formula; symmetry; case; method; remark; result
MnFe6Ge; P-6m2, hexagonal; -; r2SCAN meta-GGA; -; states at the Fermi level 0.52 per eV per atom
Cs2SrBr2Cl2; I4/mmm, tetragonal; -; HSE06 hybrid DFT; -; "computed least direct gap 5.78 eV; computed band gap with spin-orbit coupling 5.62 eV; computed least direct gap with spin-orbit coupling 5.62 eV"
orthorhombic lanthanum disulfide; -; Cl on the S site, crystallographic site 8d, x/a = 0.13, y/b = 0.57, z/c = 0.24; r²SCAN with HSE06 band edges; -; "transition level above valence band (+1/0) 1.29 eV; transition level below conduction band (+1/0) 0.02 eV"
Cmcm YGe(111) on Fm-3m CaO(100); -; -; r²SCAN+rVV10; this method failed a lab check: work of separation; work of separation 0.871 J/m²
Ba2As2S5(210) surface; Pca2_1, orthorhombic; top layer a half layer of As2S10, then AsS, from the bulk band edges; r²SCAN+rVV10; -; surface electron affinity 3.63 eV
6H-perovskite Ba3MgIr2O9; -; -; r2SCAN meta-GGA; -; "mean phonon frequency 301 cm-1; Debye temperature of the mean phonon frequency 578 K; widest phonon gap 75 cm-1; zero point energy 56.1 meV/atom; isochoric specific heat at 298 K 0.316 J/(g K)"
wurtz-stannite AgCd2GaSe4; Pmn2_1, orthorhombic; -; r²SCAN+rVV10 and r²SCAN; signs depend on the cell's orientation; "piezoelectric stress coefficient (e15) 0.14 C/m²; piezoelectric stress coefficient (e24) 0.14 C/m²; piezoelectric stress coefficient (e31) 0.18 C/m²; piezoelectric stress coefficient (e32) 0.21 C/m²; piezoelectric stress coefficient (e33) -0.27 C/m²"
magnesium acetylide; P4_2/mnm, tetragonal; biaxially strained by -0.75% in the (110) plane; rSCAN; -; electron effective mass 0.42 m_e
ZrNb; Imma; -; MACE-MPA-0 (machine-learned potential); doubtful: it relaxed to a cell whose proportions differ from the given one's by over 8%; volume 20.4 Å³/atom
Ba4RuRe2O12; R-3m, rhombohedral; -; r2SCAN meta-GGA; -; "electrons per atom (filled shells, O 2p) 4.9; band centre from the valence band top (filled shells, O 2p) -4.30 eV"
SnC2O4; C2/c; -0.5% biaxial strain in the (001) plane; rev-vdW-DF2; doubtful; hole mass (harmonic mean over directions) 1.393 m_e
Ba4InIrO8; Cmmm, orthorhombic; -; HSE06 hybrid DFT; -; "sizes of the largest moments within atomic spheres (Ir) 0.90 μB; sizes of the largest moments within atomic spheres (O) 0.18 μB"
Au3ZrTe4; P-43m; -; r²SCAN+rVV10; -; volume 29.3 Å³/atom
amorphous Ta77La23 oxide; -; -; r²SCAN with HSE06's shift; a learned potential made the glass; "computed Tauc gap 4.780 eV; refractive index at 633 nm 2.093"
BaPd2In; P6_3/mmc, hexagonal; -; r2SCAN meta-GGA; -; "field gradient Vzz (Ba) -14.1 ×10²¹ V/m²; field gradient's asymmetry (Ba) 0.00; quadrupole coupling size (Ba) 80.3 MHz; highest NQR line (Ba) 40.1 MHz; field gradient Vzz (Pd) 9.07 ×10²¹ V/m²; field gradient's asymmetry (Pd) 0.00"
Sc6SbAs2Se3; C2/m, monoclinic; -; r2SCAN meta-GGA; -; bulk modulus 82 GPa
Ag4SnP10; R3m, rhombohedral; -; HSE06+SOC; -; "undoped Seebeck coefficient (300 K) -28 μV/K; undoped Seebeck coefficient (600 K) -31 μV/K; undoped Seebeck coefficient (900 K) -34 μV/K"
YBS3; P2_1/c, monoclinic; -; r2SCAN meta-GGA; -; "energy above hull 28 meV/atom; cohesive energy 5.26 eV/atom; density 3.36 g/cm³"
YBiO3; Pnma, orthorhombic; -; r2SCAN meta-GGA; -; "rms displacement along one axis at 298 K (Y) 0.071 Å; rms displacement along one axis at 298 K (Bi) 0.080 Å; rms displacement along one axis at 298 K (O) 0.095 Å"
I4/mmm MoSi2(001) on P63mc CuI(11-20); -; -; r²SCAN+rVV10; -; "shortest distance across 2.27 Å; interface dipole -0.28 eV"
Pd(001) on NbN(110) (rock salt structure); -; -; r²SCAN+rVV10; -; "work of separation 3.36 J/m²; work of adhesion (at most twice the metal's surface energy) 3.36 J/m²; contact angle 53.1 degrees; spacing 1.98 Å"
melilite-type Sm2Be2GeO7; -; 600 K; r2SCAN meta-GGA; -; "median free path (heat carriers) 45 nm; median speed (heat carriers) 3.5 km/s; median lifetime (heat carriers) 9.7 ps"
CaLaB12; P4/mmm; -; r2SCAN meta-GGA; -; resistivity times mean free path along worst axis 32.1 ×10⁻¹⁶ Ω m²
calcium tantalum oxynitride; Pmc2_1, orthorhombic; -; revPBE+D3; -; formation energy -2.41 eV/atom